{"compound": "B1 titanium monocarbide", "system": "+2.4% (001) biaxial strain", "method": "DFT-r2SCAN", "D(E) averaged from about 0.2 eV below to about 0.2 eV above EF [states/eV per atom]": 0.132, "direction-averaged Drude plasma frequency [eV]": 3.701, "bare in-plane plasma frequency ωp,ab [eV]": 3.710, "intraband plasma frequency ωp (E ∥ c) [eV]": 3.682, "ρ0λ averaged over transport directions [10⁻¹⁶ Ω m²]": 24.72, "basal-plane ρλ [10⁻¹⁶ Ω m²]": 24.92}
{"compound": "Mg2S2Se3Zr2", "space_group": "No. 164", "method": "DFT-PBE", "E_form [eV/atom]": -1.28}
{"compound": "BaC8", "space_group": "No. 191", "method": "DFT-r2SCAN", "E_form [eV/atom]": -0.11}
{"compound": "CoCu2OSe2Sr", "space_group": "No. 5", "method": "DFT-r2SCAN", "net magnetic moment μ [μ_B/atom]": 0.00}